Calculated properties

Crystal & Space group & Theory & Result \\
\hline
Se3TeTiW & P3m1, no. 156 & r2SCAN+rVV10 & lowest zone-center optical phonon frequency (negative if imaginary) 13.92 cm-1 \\
PSb2Y3 & I4/mmm, no. 139 & DFT-r2SCAN & ΔEf -1.51 eV atom⁻¹ \\